Compound	Space group	Case	Theory	Result
La2Cu2O2TeS	P4mm	Zr on La's site, site 1b at 0.5 0.5 0.27	DD-RSH-CAM	transition level above valence band (+1/0) 1.91 eV; transition level below conduction band (+1/0) 0.68 eV
Th6Mn23-type Yb₆Fe₂₃	-	-	DFT-r2SCAN	nearest neighbours (Fe–Fe) 2.46 Å; nearest neighbours (Yb–Fe) 2.90 Å